First-principles data

| Compound | Symmetry | Theory | Wavenumber of the most intense infrared band [cm-1] | I_IR of the strongest band [km/mol] | IR intensity summed over all modes [km/mol] | Highest polar LO phonon frequency [cm-1] |
|---|---|---|---|---|---|---|
| beta-CsSnI3 | - | r2SCAN+rVV10 and r2SCAN | 50 | 400 | 1495 | 134 |
| MgZn2MoN4 | I-42m | r²SCAN | 694 | 3830 | 9183 | 826 |
| olivine Er2ZnS4 | - | r²SCAN | 203 | 646 | 3019 | 370 |
| SnGeO4 | Cmmm | r²SCAN | 418 | 1507 | 4809 | 821 |
| Mg2Pt3O8 | C2/m | r²SCAN | 512 | 1346 | 6815 | 722 |
| tetragonal Ca12Al14O33 | I-4 | r²SCAN | 838 | 3837 | 35477 | 935 |
| Eu4OBr6 | P63mc | r2SCAN+rVV10 and HSE06 | 354 | 766 | 1946 | 379 |
| rhombohedral BiFeF6 | R-3 | r2SCAN+U and HSE06 | 393 | 1465 | 3877 | 588 |
| tetragonal Sr4MnF10 | I4/m | r2SCAN+U and HSE06 | 210 | 1256 | 3324 | 402 |
| cubic Mg4P6N12Te | I-43m | r²SCAN | 1036 | 15088 | 29353 | 1169 |
| Th(SO4)(OH)2 | Pnma | r²SCAN | 1087 | 1310 | 7902 | 3737 |